Simulation summary

[derived from AMSET without the carriers' screening of phonons (r2SCAN's bands fitted to HSE06's, with spin-orbit coupling), and from the phonons' Boltzmann equation (r2SCAN+rVV10)] CuCdAuSiTe4 in Pc: peak n-type ZT at 300 K with the calculated lattice thermal conductivity = 0.33